{"formula": "Sm on CdSe(000-1)", "xc": "r²SCAN with HSE06 band edges", "remark": "this method failed a lab check: a barrier's change between two contacts on one III–V crystal; this method failed a lab check: a barrier's change between two nitrides or other such compounds on Si or Ge; 4f levels left out", "electron barrier height [eV]": -0.59, "hole barrier height [eV]": 2.01}
{"formula": "SrSnO3(001) (orthorhombic perovskite type) covered by Au(111)", "xc": "r²SCAN+rVV10 with HSE06 band edges", "electron barrier height [eV]": 0.692}
{"formula": "orthorhombic CuTe(001)/orthorhombic Rb2S5(001) interface", "xc": "r²SCAN+rVV10 with HSE06 band edges", "remark": "this method failed a lab check: a barrier's change between two metals on one substrate", "electron barrier height [eV]": 2.16, "hole barrier height [eV]": 0.598}
{"formula": "tetragonal W5Si3(101)/trigonal AlPO4(10-10) interface", "xc": "r²SCAN+rVV10 with HSE06 band edges", "remark": "this method failed a lab check: a barrier's change between two metals on one substrate", "electron barrier height [eV]": 1.30, "hole barrier height [eV]": 6.55}
{"formula": "P4/mmm TaRu(101) on F-43m CdTe(100)", "xc": "r²SCAN+rVV10 with HSE06 band edges", "remark": "this method failed a lab check: a barrier's change between two metals on one substrate", "electron barrier height [eV]": 0.568, "hole barrier height [eV]": 0.723}
{"formula": "cubic SrPd2(100)/TiO2(112) [I41/amd] interface", "xc": "r²SCAN+rVV10 with HSE06 band edges", "remark": "this method failed a lab check: a barrier's change between two metals on one substrate", "electron barrier height [eV]": 0.15, "hole barrier height [eV]": 3.44}
{"formula": "GaAs–TiO1.45N0.36 interface", "xc": "r²SCAN with hybrid band edges", "remark": "a learned potential made the glass; this method failed its lab check", "electron injection barrier [eV]": 0.37, "hole injection barrier [eV]": 1.835}
{"formula": "TiCu/β-Ga2O3(010)", "xc": "r²SCAN with HSE06 band edges", "remark": "this method failed its lab check", "electron barrier height [eV]": 0.35, "hole barrier height [eV]": 3.84}